Calculated properties

We ran r2SCAN meta-GGA on LaO2 (C2/m) and found that its volume of the conventional unit cell is 185.5 Å³, its number of formula units Z is 4 and its volume per atom is 15.46 Å³.
When CaFeCoC2 (I-4m2) is calculated with r2SCAN meta-GGA, the volume of the conventional unit cell is 115.0 Å³ and the number of formula units Z is 2.